First-principles data

DFT-r2SCAN predicts that Y2MgRh4Si3 [P-4m2] has a DOS at the Fermi level of 0.64 per eV per atom.